Simulation summary

Ta₂Te₃ (#12) was studied in rev-vdW-DF2, where its ionisation energy of a free-standing layer equals 4.81 eV, its areal magnetization of an isolated monolayer equals 0 μB per nm², its calculated E_g(monolayer) − E_g(bulk) equals 0.00 eV and its work function difference ΔΦ between the two faces of a free-standing layer equals 0.00 eV.